Computed values

1. TlAlGeSiO₆ (No. 88): HSE06 calculated least direct gap 5.91 eV
2. HRhS₂ (No. 31): GW (G₀W₀@r2SCAN) calculated smallest direct gap 1.278 eV
3. In₃GeO₆ (No. 36): HSE06 + SOC undoped Seebeck coefficient (a, 300 K) -1 μV/K, undoped Seebeck coefficient (a, 600 K) -2 μV/K, undoped Seebeck coefficient (a, 900 K) -2 μV/K, undoped Seebeck coefficient (b, 300 K) 0 μV/K, undoped Seebeck coefficient (b, 600 K) 0 μV/K, undoped Seebeck coefficient (b, 900 K) -1 μV/K
4. Tl₂ZrI₂Br₄ (No. 12): r2SCAN+rVV10 shifted to the HSE06 gap refractive index at long wavelengths 2.24, electronic permittivity 5.03, refractive index at 589 nm 2.39, birefringence at long wavelengths 0.024, birefringence at 589 nm 0.044, Abbe number 10
5. strontium pyrotantalate (010) [Cmcm] on top of silicon (100) [Fd3̄m], fit 4: r2SCAN+rVV10 work of separation 1.15 J/m², shortest distance across 1.70 Å, interface dipole -1.36 eV
6. Ru₂CuAl₆ (No. 15), -1% strain applied along the [010] axis: r2SCAN+D3(BJ) volume 16 Å³/atom
7. V₃S (110) [I4̄2m] on top of ruthenium aluminide (100) [Pm3̄m]: r2SCAN+rVV10 work of separation 4.75 J/m², shortest distance across 2.15 Å, contact potential -1.04 eV
8. scandium iodide (No. 148): r2SCAN+rVV10 field gradient Vzz (Sc) -0.25 ×10²¹ V/m², field gradient's asymmetry (Sc) 0.00, quadrupole coupling size (Sc) 1.33 MHz, highest NQR line (Sc) 0.285 MHz, field gradient Vzz (I) -19.9 ×10²¹ V/m², field gradient's asymmetry (I) 0.18
9. TaNi₂ (001) [I4/mmm]/thorium oxytelluride (001) [P4/nmm] contact: r2SCAN+rVV10 with HSE06 band edges (remark: this method failed a lab check: a barrier's change between two metals on one substrate) electron barrier -0.09 eV, hole barrier 0.63 eV
10. VF4 (I4/mmm): r2SCAN+U+rVV10 field gradient Vzz (V) -3.51 ×10²¹ V/m², field gradient's asymmetry (V) 0.00, quadrupole coupling size (V) 4.42 MHz, highest NQR line (V) 0.946 MHz
11. Ca₃RhPd (No. 69): r2SCAN absorption of a small sphere in water (400 to 700 nm) 25 μm²/μm³, absorption of a small sphere in water (700 to 1350 nm) 9.3 μm²/μm³
12. V(CN₂)F (No. 63): r2SCAN+rVV10 mean electron mass 2.60 m_e
13. Au₂SiS₃ (No. 58): r2SCAN+rVV10 mean Bader basin volume (Au) 24.8 Å³, mean Bader basin volume (Si) 5.9 Å³, mean Bader basin volume (S) 26.5 Å³
14. Si2ON2 (Cmc21), interstitial Cr: r2SCAN with HSE06 band edges zero phonon line (electron capture at charge +2) 4.47 eV, relaxation energy (electron capture at charge +2) 1.47 eV, mean phonon energy (electron capture at charge +2) 61 meV, lower bound on the Huang Rhys factor (electron capture at charge +2) 24.2, classical barrier to nonradiative capture (electron capture at charge +2) 1.53 eV, emission peak if radiative (electron capture at charge +2) 3.00 eV
15. Ag₂Au₂SnSb (No. 99): r2SCAN calculated band gap 0.0 eV
16. RuAuBi₂O₆ (No. 146): PBEsol density of states within about 0.2 eV of the Fermi level 0.488 states/eV per atom, spin polarisation near the Fermi level -3.42 %, largest spin moment on one atom 0.147 μB